First-principles data

PET-OMat-S (machine-learned potential) run on TiSiC2 [P63mc, no. 186] finished: unit-cell volume = 95.22 Å³, number of atoms in the cell = 8, volume per atom = 11.90 Å³
PBE run on PbSnCl4 [Pmn21, no. 31] finished: volume of the conventional unit cell (12 atoms) = 345.1 Å³